With r2SCAN+rVV10, we obtain for C6H6IKO4S in P21/c a stiffness matrix element C44 of 9.9 GPa, a stiffness matrix element C55 of 7.8 GPa, a stiffness matrix element C66 of 7.6 GPa, a stiffness matrix element C15 of -0.8 GPa, a stiffness matrix element C25 of 1.0 GPa and a stiffness matrix element C35 of -0.5 GPa. Calculations on CsCl-type GdCd in Pm-3m with r²SCAN yield a stiffness matrix element C11 of 73.2 GPa, a stiffness matrix element C12 of 49.5 GPa and a stiffness matrix element C44 of 41.6 GPa. Calculations on ordered Hf0.5Ti0.5Zn2 in Pmmm, no. 47 with r²SCAN yield a stiffness matrix element C11 of 170 GPa, a stiffness matrix element C12 of 70.8 GPa, a stiffness matrix element C13 of 76.0 GPa, a stiffness matrix element C22 of 235 GPa, a stiffness matrix element C23 of 61.5 GPa and a stiffness matrix element C33 of 226 GPa. With r²SCAN, we obtain for the calcium iron boride CaFeB4 in Cmmm, no. 65 a stiffness matrix element C44 of 174 GPa, a stiffness matrix element C55 of 186 GPa and a stiffness matrix element C66 of 207 GPa. Calculations on Y2NiPd in P21/m with r²SCAN yield a stiffness matrix element C11 of 117 GPa, a stiffness matrix element C12 of 85.9 GPa, a stiffness matrix element C13 of 55.9 GPa, a stiffness matrix element C22 of 116 GPa, a stiffness matrix element C23 of 79.9 GPa and a stiffness matrix element C33 of 102 GPa. With r²SCAN, we obtain for intermetallic YFeAl4 in Pmma, no. 51 a stiffness matrix element C44 of 87.7 GPa, a stiffness matrix element C55 of 66.3 GPa and a stiffness matrix element C66 of 94.3 GPa. Calculations on Mg7Zn5 in C2/m with r²SCAN yield a stiffness matrix element C11 of 65.5 GPa, a stiffness matrix element C12 of 41.0 GPa, a stiffness matrix element C13 of 43.2 GPa, a stiffness matrix element C22 of 103 GPa, a stiffness matrix element C23 of 27.6 GPa and a stiffness matrix element C33 of 87.6 GPa. With r²SCAN, we obtain for the zirconium tantalum carbide Zr3TaC4 in Cmmm, no. 65 a stiffness matrix element C11 of 513 GPa, a stiffness matrix element C12 of 116 GPa, a stiffness matrix element C13 of 140 GPa, a stiffness matrix element C22 of 547 GPa, a stiffness matrix element C23 of 115 GPa and a stiffness matrix element C33 of 512 GPa. With r2SCAN+rVV10, we obtain for C9H16N2O3 in P-1 a stiffness matrix element C45 of -4.2 GPa, a stiffness matrix element C46 of 0.3 GPa and a stiffness matrix element C56 of 0.1 GPa. With r²SCAN, we obtain for Sr4Ag in Fdd2 a stiffness matrix element C11 of 28.6 GPa, a stiffness matrix element C12 of 9.1 GPa, a stiffness matrix element C13 of 8.7 GPa, a stiffness matrix element C22 of 25.4 GPa, a stiffness matrix element C23 of 10.1 GPa and a stiffness matrix element C33 of 23.1 GPa. With r²SCAN, we obtain for the potassium vanadium sulfide KV5S8 in Cm, no. 8 a stiffness matrix element C44 of 45.8 GPa, a stiffness matrix element C55 of 35.8 GPa, a stiffness matrix element C66 of 44.3 GPa, a stiffness matrix element C15 of 0.9 GPa, a stiffness matrix element C25 of 6.3 GPa and a stiffness matrix element C35 of 12.5 GPa. Calculations on the yttrium nickel indium germanide Y2Ni4InGe3 in P-4m2, no. 115 with r²SCAN yield a stiffness matrix element C11 of 200 GPa, a stiffness matrix element C12 of 67.0 GPa, a stiffness matrix element C13 of 107 GPa, a stiffness matrix element C33 of 179 GPa, a stiffness matrix element C44 of 50.6 GPa and a stiffness matrix element C66 of 46.4 GPa.